[r2SCAN+U] GaO₄V₂ (P2/c, monoclinic): unit cell volume (Z = 6) = 444.4 Å³, volume per atom = 10.58 Å³
[DFT (r2SCAN)] Ge₂IrNiTi₂ (Pmn2₁, orthorhombic): unit cell volume = 174.7 Å³, number of atoms in the cell = 12
[DFT (LDA)] ordered Ge₀.₉Si₀.₁ (R3m, rhombohedral): unit cell volume (hexagonal axes) = 656.5 Å³, number of atoms in the cell = 30
[DFT (PBEsol)] InPt₂U (I4/mmm, tetragonal): unit-cell volume (8 atoms) = 153.0 Å³
[r2SCAN+U+rVV10] AsCo₂O₆Ta (R3̄, rhombohedral): unit cell volume (hexagonal axes) = 737.4 Å³, number of atoms in the cell = 60
[DFT (PBEsol)] Mg₂O₇Ta₂ (P1̄, triclinic): cell volume (Z = 1) = 138.5 Å³
[rev-vdW-DF2] TiSnPtS6 (P3m1): unit cell volume = 183.8 Å³, number of formula units Z = 1, volume per atom = 20.42 Å³
[DFT (r2SCAN)] TiNiSb (F-43m): conventional cell volume = 206.5 Å³, number of formula units Z = 4, volume per atom = 17.21 Å³
[DFT (r2SCAN)] AlO₁₂Ru₂Sr₆ (C2/m, monoclinic): unit cell volume = 562.8 Å³, number of formula units Z = 2, volume per atom = 13.40 Å³
[hybrid DFT (HSE06)] GaMn (Pm3̄m, cubic): unit-cell volume (2 atoms) = 32.71 Å³
[DFT (r2SCAN)] matlockite-type BaClF (P4/nmm): volume of the conventional unit cell (Z = 2) = 140.5 Å³
[r2SCAN+rVV10] MgS₂Sr (R3̄m, rhombohedral): cell volume (hexagonal axes, 12 atoms) = 264.7 Å³